DFT results

Li2MoF6 (lithium hexafluoromolybdate(IV)) (P4_2/mnm) was studied in DFT (PBE), where its total magnetic moment per formula unit equals 2.00 μ_B. CsK2MnSe4 (I-42m) was studied in LDA+U (remark: another spin order may be lower), where its total magnetic moment per formula unit equals 2.0 μB. TlCuZrSe3 (Cmcm) was studied in DFT (PBE), where its total spin moment per formula unit equals 0.00 μB. Within r2SCAN meta-GGA, Mo2Ga2C (P6_3/mmc) is found to have a net moment per formula unit of 0.00 μB.